Calculations on the (110) surface of Mg2CdSeS2 (Cmc21) (ending in MgS over CdSe, from the bulk band edges) with r²SCAN+rVV10 yield a VBM depth below vacuum of 6.74 eV.